First-principles data

r²SCAN + spin-orbit coupling run on zinc-blende GeSi in F-43m, holes (remark: The undoped crystal's own electrons and holes change the coefficient by 10 μV/K or more up to 10¹⁹ per cm³ at 900 K, and the second set's often at heavier doping and lower temperature too. Those values hang on the gap, and on giving electrons and holes the same relaxation time. r2SCAN usually makes a gap too narrow. HSE06 gives these bands a gap of 1.04 eV) finished: 600 K Seebeck coefficient when doped to 1e+18 carriers per cubic centimeter = 544 uV/K, 600 K Seebeck coefficient when doped to 1e+19 carriers per cubic centimeter = 354 uV/K, 600 K Seebeck coefficient when doped to 1e+20 carriers per cubic centimeter = 180 uV/K, 600 K Seebeck coefficient when doped to 1e+21 carriers per cubic centimeter = 61 uV/K
DFT (r2SCAN) run on MnZn2Al in No. 123 finished: magnetic moment per atom = 0.7 Bohr magnetons per atom
DFT (r2SCAN) run on Zr4AlC2 in No. 63 finished: mean imaginary part of the interband dielectric function from 800 to 2500 nm = 24
r²SCAN+D3(BJ)-ATM run on Pt4S2Se3Te3, Bi replacing Te (site 1 of 3) in a sheet, 1 in 6 finished: ΔE_sub = 0.2 eV
DFT (r2SCAN) run on B2 MnNi in Pm-3m finished: magnetic moment per atom = 2.4 Bohr magnetons per atom
DFT (r2SCAN) run on double perovskite Sr2TbRuO6 finished: mean on-site force constant Φii of Sr = 98 N/m, mean on-site force constant Φii of Tb = 261 N/m, mean on-site force constant Φii of Ru = 555 N/m, mean on-site force constant Φii of O = 173 N/m
DFT (r2SCAN) run on half-Heusler TiPtSn in F-43m, (111) surface, ending in Ti over Pt, from the bulk band edges finished: VBM depth below vacuum = 3.9 eV
DD-r²SCANH run on hexagonal La2O3 in No. 164, +0.8% biaxial strain in the (10-10) plane finished: calculated minimum direct band gap = 6.109 eV [experiment: La2O3 (C-form, Ia-3): optical gap = 5.6 eV (film, onset of strong absorption, UV absorption edge)]
DFT (r2SCAN) run on BiGa2Al(BO3)4 in No. 5 finished: largest linear electro-optic coefficient = 1.42 pm/V, max. electro-optic FOM (n³r) = 10.4 pm/V, maximum electro-optic figure of merit n³r/ε (ε along the field) = 0.87 pm/V
r²SCAN with HSE06 band edges run on HfZrO4 in No. 2, interstitial O finished: no-phonon line energy for electron trapping by the defect in charge state 0 = 2.74 eV, classical NMP barrier (e⁻ capture, initial charge state 0) = 0.00 eV
MACE-MPA-0 (machine-learned potential) run on Y2Ni2Al3Ga in No. 8 finished: speed of sound (shear waves, polycrystal) = 3.112 km s⁻¹, Debye characteristic temperature from elastic data = 394.3 K
r²SCAN+rVV10 run on TeI4 in P-1 finished: average volume of tellurium atoms by Bader partitioning = 24.2 Å3, average volume of iodine atoms by Bader partitioning = 45.8 Å3